At the r2SCAN level, Nb3YO6 (P-62m) (temperature: 600) shows a maximum directional lattice thermal conductivity at 600 K from the Boltzmann transport equation with r2SCAN of 18.21 W/(m K), a lattice thermal conductivity along the least conductive direction at 600 K (BTE, r2SCAN) of 7.19 W/(m K), a κ_L anisotropy (max/min) at 600 K from the r²SCAN phonon BTE of 2.53, a r2SCAN-BTE orientationally averaged lattice thermal conductivity at 600 K in the isotopically pure limit of 14.56 W/(m K), a r2SCAN BTE mode-averaged phonon linewidth normalized by frequency at 600 K of 1.0 % and a mean free path above which phonons carry half of the heat at 600 K (Boltzmann transport, r²SCAN) of 20.2 nm.